Computed values

DFT (r2SCAN) predicts that the (31-42) face of rhombohedral Co4Sn3Ge3Te6 (R-3) (spin polarization neglected) has a surface formation energy of 0.84 J m-2. DFT (r2SCAN) gives TaNi2Ir (Amm2) a calculated band gap including spin-orbit coupling of 0.00 eV.